DFT results

With PBE, we obtain for Sr₂CaNSb [P4/mmm] (remark: doubtful: it includes the strain energy of another functional's geometry) an energy of mixing ΔE_mix (reference states: Ca₃NSb and Sr₃NSb, both in space group Pm3̄m) of 14.09 meV/atom.